DFT results

- TiCo [Immm, No. 71]: DFT (r2SCAN) volume of the conventional unit cell 156.4 Å³, number of atoms in the cell 12
- YScO3 [Imma, No. 74]: OFR2 volume of the conventional unit cell (20 atoms) 247.7 Å³, volume per atom 12.39 Å³
- Co3In2 [P-3m1, No. 164]: DFT (r2SCAN) volume of the conventional unit cell (5 atoms) 80.19 Å³
- KLaC2O6 [Pmn21, No. 31]: DFT (PBEsol) volume of the conventional unit cell (Z = 2) 270.7 Å³
- HoPdGa2 [Cmcm]: DFT (r2SCAN) volume of the conventional unit cell 289.3 Å³, number of formula units Z 4
- V2Fe3Zn [P4/mmm, No. 123]: DFT (r2SCAN) volume of the conventional unit cell 74.76 Å³, number of atoms in the cell 6
- CsMnPdF5 [Imma, No. 74]: PBE+U volume of the conventional unit cell (Z = 4) 578.6 Å³, volume per atom 18.08 Å³
- Lu3BiO3 [C2/m]: DFT (PBEsol) volume of the conventional unit cell 485.0 Å³, number of formula units Z 4
- MgCd5S5Se [P3m1, No. 156]: DFT (PBEsol) volume of the conventional unit cell (Z = 1) 300.0 Å³
- Sc2GaAlO6 [P-6m2, No. 187]: DFT (PBEsol) volume of the conventional unit cell 106.4 Å³, number of formula units Z 1
- CaZn(CO3)2 [P-4n2, No. 118]: PBE0 volume of the conventional unit cell (Z = 2) 244.8 Å³
- NaScBi2Sb2 [Pm, No. 6]: DFT (PBEsol) volume of the conventional unit cell 160.1 Å³, number of formula units Z 1
- In2GeTe [I-42d, No. 122]: r²SCAN+rVV10 volume of the conventional unit cell (Z = 4) 515.4 Å³
- vacancy-ordered double perovskite Rb2SnCl6 [Fm-3m]: MACE-MPA-0 (machine-learned potential) volume of the conventional unit cell 1135 Å³, number of formula units Z 4
- NiAl3 [R-3m]: DFT (PBEsol) volume of the conventional unit cell (hexagonal axes) 170.5 Å³, number of formula units Z 3
- NaGdS2 [R-3m, No. 166]: r²SCAN+rVV10 volume of the conventional unit cell (hexagonal axes, 12 atoms) 273.6 Å³
- GaSb-I: MS-PBEl volume of the conventional unit cell (8 atoms) 235.0 Å³
- Ti3Nb3Pd2 [R32, No. 155]: PET-OMat-S (machine-learned potential) volume of the conventional unit cell (hexagonal axes, 24 atoms) 404.2 Å³
- LuSi2NbO8 [I-4m2, No. 119]: DFT (LDA) volume of the conventional unit cell 254.2 Å³, number of atoms in the cell 24
- PbSnSeTe [C2/m, No. 12]: MACE-MPA-0 (machine-learned potential) volume of the conventional unit cell (Z = 4) 503.9 Å³
- Mo3Al [Immm]: SevenNet-l3i5 (machine-learned potential) volume of the conventional unit cell (8 atoms) 124.9 Å³, volume per atom 15.61 Å³
- Sr2OTe [P4/nmm, No. 129]: DFT (LDA) volume of the conventional unit cell 204.1 Å³, number of formula units Z 2
- Na2SmBiSe4 [P2/m, No. 10]: r²SCAN+rVV10 volume of the conventional unit cell (Z = 1) 210.2 Å³
- A15 Nb3Os [Pm-3n]: DFT (r2SCAN) volume of the conventional unit cell 136.3 Å³, number of formula units Z 2